Simulation summary

Mn5ZrO8 (space group C2221) by r2SCAN => volume of the conventional unit cell (Z = 4) 656.9 Å³
KNaMg2As2 (space group P4mm) by PBE0 => volume of the conventional unit cell (6 atoms) 150.8 Å³
AgAuCl4 (space group C2/c) by HSE06+D3(BJ) => volume of the conventional unit cell 577.3 Å³, number of formula units Z 4
A15 Nb by rev-vdW-DF2 => volume of the conventional unit cell (8 atoms) 145.9 Å³
CaAlInO4 (space group P21/m) by PBEsol => volume of the conventional unit cell (Z = 2) 169.2 Å³
Na3MgSbTe (space group P4/nmm) by r2SCAN+rVV10 => volume of the conventional unit cell (Z = 2) 356.3 Å³, volume per atom 29.69 Å³
SrZn2As2 (space group I4/mmm) by r2SCAN => volume of the conventional unit cell (10 atoms) 217.6 Å³
Cr2PSi (space group P-6m2) by PBE => volume of the conventional unit cell 49.42 Å³, number of atoms in the cell 4
HfZrTiN3 (space group C2) by r2SCAN => volume of the conventional unit cell (12 atoms) 133.7 Å³
LuAlSn (space group P-6m2) by LDA => volume of the conventional unit cell (3 atoms) 63.40 Å³, volume per atom 21.13 Å³
rock-salt InAs (space group Fm-3m) by SevenNet-0 (machine-learned potential) => volume of the conventional unit cell (Z = 4) 190.5 Å³
LaPdGa2 (space group Cmmm) by MACE-MPA-0 (machine-learned potential) => volume of the conventional unit cell 347.3 Å³, number of formula units Z 4